{"compound": "GeSi2", "space_group": "I41/amd", "method": "PBEsol", "cell volume V [Å³]": 250.0, "number of atoms in the cell": 12}
{"compound": "Ir4Ni", "space_group": "R-3m", "method": "HISS", "cell volume V (hexagonal axes) [Å³]": 198.6, "number of formula units Z": 3}
{"compound": "MnGe2O5", "space_group": "P-1", "method": "MACE-MPA-0 (machine-learned potential)", "remark": "not the ground state", "unit cell volume (16 atoms) [Å³]": 179.3, "volume per atom [Å³]": 11.20}
{"compound": "Y2ZrN3", "space_group": "I4/mmm", "method": "r2SCAN", "unit cell volume [Å³]": 163.8, "number of formula units Z": 2}